Computed values

Compound	Space group	expt.	Functional	Remark	Result
Fe$_2$Ca$_3$O$_5$Cl$_2$	I4/mmm	-	r2SCAN+U+rVV10 and HSE06	has imaginary modes	electronic permittivity 4.15; refractive index 2.04; birefringence 0.092; reflectance below the gap 0.117; electronic polarisability 20.8 Å³ per formula unit; highest polar longitudinal frequency 819 cm-1
r-BS	R-3m	-	r2SCAN and r2SCAN+rVV10	-	electronic permittivity 5.91; ionic permittivity 0.49; refractive index 2.43; birefringence 0.618; reflectance below the gap 0.174; electronic polarisability 4.07 Å³ per formula unit
Mg2SnO4	P4122	-	DFT-r2SCAN	-	electronic permittivity 3.25; ionic permittivity 4.77; refractive index 1.80; birefringence 0.001; reflectance below the gap 0.082; electronic polarisability 8.26 Å³ per formula unit
RhGaO$_3$	R-3	-	DFT-r2SCAN	-	electronic permittivity 6.70; ionic permittivity 6.67; refractive index 2.59; birefringence 0.034; reflectance below the gap 0.196; electronic polarisability 7.97 Å³ per formula unit
In$_2$Rb$_4$S$_5$	P-1	-	r2SCAN and r2SCAN+rVV10	-	electronic permittivity 3.68; ionic permittivity 7.00; refractive index 1.92; birefringence 0.132; reflectance below the gap 0.099; electronic polarisability 38.6 Å³ per formula unit
TaMoO5	C2/c	-	DFT-HSE06	-	electronic permittivity 5.95; refractive index 2.44; birefringence 0.454; reflectance below the gap 0.175; electronic polarisability 12.6 Å³ per formula unit
MgSe$_2$O$_5$	Pbcn	-	DFT-r2SCAN	-	electronic permittivity 3.47; ionic permittivity 5.26; refractive index 1.86; birefringence 0.029; reflectance below the gap 0.091; electronic polarisability 11.6 Å³ per formula unit
A-type Eu$_2$O$_3$	-	Eu2O3 (B, C2/m): refractive index 2.07 (at 589 nm); Eu2O3 (Ia-3): electronic permittivity 4.4 (from n squared)	PBEsol+U	-	electronic permittivity 4.85; ionic permittivity 15.9; refractive index 2.20; birefringence 0.022; reflectance below the gap 0.141; electronic polarisability 9.49 Å³ per formula unit
Zn$_3$B$_2$O$_6$	P-1	Zn3B2O6 (phase not stated): refractive index 1.669 (at 589 nm, least principal value)	DFT-HSE06	-	electronic permittivity 2.84; refractive index 1.69; birefringence 0.090; reflectance below the gap 0.065; electronic polarisability 11.3 Å³ per formula unit
kermesite (Sb2OS2)	P-1	refractive index 2.75 (kermesite, at 589 nm, anisotropic crystal)	DFT-HSE06	-	electronic permittivity 7.44; refractive index 2.73; birefringence 0.434; reflectance below the gap 0.215; electronic polarisability 18.1 Å³ per formula unit
BaNpO4(OH)·H2O	P-1	-	DFT-r2SCAN	-	electronic permittivity 3.28; ionic permittivity 6.20; refractive index 1.81; birefringence 0.101; reflectance below the gap 0.083; electronic polarisability 14.9 Å³ per formula unit
Ga$_2$Ba$_2$SiO$_7$	P2$_1$	-	DFT-r2SCAN	-	electronic permittivity 3.09; ionic permittivity 5.46; refractive index 1.76; birefringence 0.005; reflectance below the gap 0.076; electronic polarisability 18.2 Å³ per formula unit
SrGe$_4$O$_9$	P321	-	DFT-HSE06	-	electronic permittivity 3.09; refractive index 1.76; birefringence 0.001; reflectance below the gap 0.076; electronic polarisability 17.5 Å³ per formula unit
MnSrPF	P4/nmm	-	r2SCAN and HSE06	-	electronic permittivity 5.93; ionic permittivity 6.13; refractive index 2.44; birefringence 0.596; reflectance below the gap 0.175; electronic polarisability 10.9 Å³ per formula unit
MgCaS$_2$	R-3m	-	DFT-HSE06	-	electronic permittivity 4.74; refractive index 2.18; birefringence 0.006; reflectance below the gap 0.137; electronic polarisability 10.7 Å³ per formula unit
MgGe$_2$O$_5$	C2/c	-	DFT-HSE06	-	electronic permittivity 3.35; refractive index 1.83; birefringence 0.036; reflectance below the gap 0.086; electronic polarisability 8.86 Å³ per formula unit